DFT results

compound	symmetry	theory	result
monoclinic SnHfSiO₆	P2	PBEsol	volume of the conventional unit cell (Z = 1) 179.9 Å³
orthorhombic Ni₃Au₃Sn₂	Pmm2	PET-OMat-S (machine-learned potential)	volume of the conventional unit cell 131.3 Å³; number of atoms in the cell 8
trigonal In₃BP₃As	P3m1	r2SCAN	unit cell volume (Z = 1) 183.1 Å³
orthorhombic TiNbGe₄	F222	HSE06	cell volume (Z = 4) 379.8 Å³